Computed values

[r2SCAN with HSE06's shift] amorphous Ta76Nb24 oxide (remark: a learned potential made the glass): calculated Tauc bandgap Eg = 4.299 eV, refractive index at 633 nm = 2.126